First-principles data

Within rVV10, a two-dimensional crystal of ordered InSe0.75S0.25 [Pm, monoclinic] (1 layer) is found to have a formation energy of -0.44 eV/atom. BaPrCuS3 [Pnma] was studied in r²SCAN+rVV10, where its formation energy equals -1.95 eV/atom. Within r2SCAN, DyTaN2 [P63/mmc, hexagonal] is found to have a formation energy of -1.67 eV/atom. SrPt4Sn12 [Im-3, cubic] was studied in r2SCAN, where its formation energy equals -0.42 eV/atom. Mg3ZrAu4 [Im-3m, cubic] was studied in HSE06 (remark: doubtful: it includes the strain energy of another functional's geometry), where its formation energy equals -0.51 eV/atom. Within r2SCAN, YZnAlGe2 [P3m1, trigonal] is found to have a formation energy of -0.52 eV/atom. Within HSE06, BaSrMgSb2 [Cmc21] is found to have a formation energy of -1.12 eV/atom. AgZn2Ga [R3m, rhombohedral] was studied in r²SCAN+rVV10 (remark: doubtful: it includes the strain energy of another functional's geometry), where its formation energy equals 0.03 eV/atom.